Computed values

CuZnSe2 (P3m1, No. 156) by DFT-r2SCAN => energy width ΔE of the transparent range above the lowest plasmon resonance 0.59 eV, hyperbolic window width ΔE 0.00 eV, CIELAB chroma C*_ab 19, lightness index L* 32, color coordinate a* -5, b* -18
Cu12MgAl3S16 (I-43m, No. 217) by DFT-r2SCAN => energy width ΔE of the transparent range above the lowest plasmon resonance 0.00 eV, hyperbolic window width ΔE 0.00 eV, CIELAB chroma C*_ab 40, lightness index L* 40, color coordinate a* 32, b* 24
1T-Ta2CS2 by DFT-r2SCAN => energy width ΔE of the transparent range above the lowest plasmon resonance 0.00 eV, hyperbolic window width ΔE 1.12 eV, CIELAB chroma C*_ab 8, lightness index L* 60, color coordinate a* -1, b* -8